Within DFT (r2SCAN), Ta2V3Si (space group P63/mmc) is found to have a shear modulus of 76.1 GPa, a Young's modulus of 203 GPa, a transverse contraction ratio of 0.34, a calculated density of 10.3 g cm⁻³, an inverse volume compressibility of 205 GPa and an elastic anisotropy index Aᵁ of 0.30. The (100) face of Sn2Rh2Pr3 (space group Pbcm, no. 57) was studied in DFT (r2SCAN), where its work function φ equals 3.2 eV. Within hybrid DFT (HSE06), Mo2V4O13 (space group P1, no. 1) is found to have a high-frequency relative permittivity of 5.18, a refr. index of 2.28, a birefringence Δn of 0.288, a sub-bandgap reflectance of 0.152 and an electronic polarizability αe of 32.7 Å³ per formula unit. Within DFT (r2SCAN), PdNaPS4 (space group I4/mcm, no. 140) is found to have a conduction-band effective mass of 0.56 m_0. Rh5MnS (space group P4/mmm, no. 123) was studied in DFT (r2SCAN), where its reflectivity at 450 nm equals 60 %, its reflectivity at 550 nm equals 58 %, its reflectivity at 633 nm equals 59 % and its reflectivity at 650 nm equals 61 %. Within hybrid DFT (HSE06), Cr2Mn6Ca7SrO23 (space group P1, no. 1) is found to have a calculated bandgap energy of 1.7 eV. Ti3SbTe6 (space group R-3) (on the lattice of Ti3VTe6) was studied in vdW-DF-cx, where its calculated bandgap energy equals 0.0 eV. Rh4MnY2P3 (space group P-4m2, no. 115) was studied in DFT (r2SCAN), where its mean atoms-in-molecules (AIM) basin volume for Y equals 14.4 Å³, its mean atoms-in-molecules (AIM) basin volume for Mn equals 11.5 Å³, its mean atoms-in-molecules (AIM) basin volume for Rh equals 17.9 Å³ and its mean atoms-in-molecules (AIM) basin volume for P equals 16.2 Å³.